trigonal MnVAs2 (#164) by r²SCAN => n(V 3d) per atom summed over filled states 3.9, mean energy of the filled vanadium 3d states measured from the Fermi level -2.01 eV, n(Mn 3d) per atom summed over filled states 5.6, mean energy of the filled manganese 3d states measured from the Fermi level -3.44 eV, n(As 4s) per atom summed over filled states 1.7, mean energy of the filled arsenic 4s states measured from the Fermi level -11.62 eV
NaZn2AlSe4 (I-42m) by r2SCAN+rVV10 => n(Zn 3d) per atom summed over filled states 10, barycentre of the filled part of the Zn 3d band referenced to the valence band edge Ev -6.15 eV, n(Al 3p) per atom summed over filled states 1.7, n(Se 4p) per atom summed over filled states 5.0, barycentre of the filled part of the Se 4p band referenced to the valence band edge Ev -1.93 eV